Calculated properties

- CaAl2Se2S2 [Cccm]: r2SCAN S_vib(50 K) 21.7 J/(mol K), S_vib(100 K) 67.9 J/(mol K), S_vib(200 K) 148.4 J/(mol K), S_vib(298 K) 207.2 J/(mol K), S_vib(600 K) 322.0 J/(mol K), S_vib(1000 K) 409.5 J/(mol K)
- GdScV₂Ge₂ [I4mm], double counting: fixed, bands: r2scan, kelvin: 600: r2SCAN+DMFT at 600 K with a fixed double counting percentage of magnetic-ion-derived states at the poorer edge of the DMFT gap Eg, reported as 0 if Eg is zero or set by a wide band 0.00 %, electronic heat capacity coefficient by DMFT 21.0 mJ/(mol K²)
- Ni₄GeSi₃ [Pm]: r2SCAN E_above_hull 23 meV/atom, cohesive energy per atom 4.97 eV/atom, DOS(EF) 0.26 per eV per atom, bare linear specific-heat coefficient γb 4.96 mJ/(mol K²), density 6.64 g/cm^3
- LaAuSb [P3m1]: r2SCAN+rVV10 E_above_hull 66 meV/atom, cohesive energy per atom 4.66 eV/atom, DOS(EF) 0.58 per eV per atom, bare linear specific-heat coefficient γb 4.11 mJ/(mol K²), density 9.46 g/cm^3, formation energy with SOC -1.062 eV/atom
- TiV₂C₃ [C2/m]: r2SCAN+DMFT at 600 K with a fixed double counting percentage of magnetic-ion-derived states at the poorer edge of the DMFT gap Eg, reported as 0 if Eg is zero or set by a wide band 0.00 %, electronic heat capacity coefficient by DMFT 7.68 mJ/(mol K²)
- NiPd₆Cu₂ [Fmmm]: r2SCAN E_above_hull 2 meV/atom, cohesive energy per atom 4.18 eV/atom, DOS(EF) 0.62 per eV per atom, bare linear specific-heat coefficient γb 13.05 mJ/(mol K²), density 11.02 g/cm^3
- EuCu [Pnma]: r2SCAN E_above_hull 0.0 meV/atom, cohesive energy per atom 3.16 eV/atom, DOS(EF) 0.63 per eV per atom, bare linear specific-heat coefficient γb 2.96 mJ/(mol K²), density 7.21 g/cm^3
- ScMg3Zn8 [R3m]: r2SCAN E_above_hull 16 meV/atom, cohesive energy per atom 1.96 eV/atom, DOS(EF) 0.34 per eV per atom, bare linear specific-heat coefficient γb 9.6 mJ/(mol K²), density 5.48 g/cm^3
- Y₃RhIn₃Sn₂ [P-62m]: r2SCAN E_above_hull 0.0 meV/atom, cohesive energy per atom 4.27 eV/atom, DOS(EF) 0.27 per eV per atom, bare linear specific-heat coefficient γb 5.76 mJ/(mol K²), density 7.31 g/cm^3, formation energy with SOC -0.771 eV/atom
- Ti₆CuC₄ [Cmcm]: r2SCAN E_above_hull 28 meV/atom, cohesive energy per atom 6.47 eV/atom, DOS(EF) 0.37 per eV per atom, bare linear specific-heat coefficient γb 9.7 mJ/(mol K²), density 5.14 g/cm^3
- Zr₂Al₄C₅ [R-3m]: r2SCAN, quasi-harmonic to first order, at constant pressure, with the electrons' part, if any r2SCAN-calculated heat capacity Cp at 300 K 196 J/(mol K)
- ZnV₃O₇ [Pnma]: harmonic phonons in HSE06 (with PBEsol+U's Born charges) HSE06 vibrational entropy S_vib at 298 K 197 J/(mol K), lattice heat capacity at 298 K from HSE06 harmonic phonons 198 J/(mol K), first phononic band gap edge ratio ω_top/ω_bottom from HSE06 (1 when there is no gap) 1.28, highest Γ-point phonon frequency without LO-TO splitting (HSE06) 1089 1/cm, HSE06 most negative phonon frequency (0 if no imaginary modes) 0 1/cm, lowest HSE06 optical phonon frequency at Γ (negative if imaginary) 45 1/cm
- AgCrZrS₄ [Imma]: r2SCAN S_vib(50 K) 25.2 J/(mol K), S_vib(100 K) 70.0 J/(mol K), S_vib(200 K) 151.9 J/(mol K), S_vib(298 K) 211.4 J/(mol K), S_vib(600 K) 327.6 J/(mol K), S_vib(1000 K) 415.1 J/(mol K)
- V₃Zn₄ [P2₁/m]: r2SCAN cohesive energy per atom 2.88 eV/atom, DOS(EF) 0.42 per eV per atom, bare linear specific-heat coefficient γb 6.93 mJ/(mol K²), density 7.08 g/cm^3
- Fe3AlC [R-3m]: r2SCAN S_vib(50 K) 5.0 J/(mol K), S_vib(100 K) 26.0 J/(mol K), S_vib(200 K) 73.0 J/(mol K), S_vib(298 K) 110.5 J/(mol K), S_vib(600 K) 187.5 J/(mol K), S_vib(1000 K) 248.5 J/(mol K)
- Al2SeS2 [C2/m]: r2SCAN+rVV10 heat capacity Cv at 50 K 23.5 J/(mol K), heat capacity Cv at 100 K 56.0 J/(mol K), heat capacity Cv at 200 K 93.0 J/(mol K), heat capacity Cv at 298 K 108.0 J/(mol K), heat capacity Cv at 600 K 120.0 J/(mol K), heat capacity Cv at 1000 K 123.0 J/(mol K)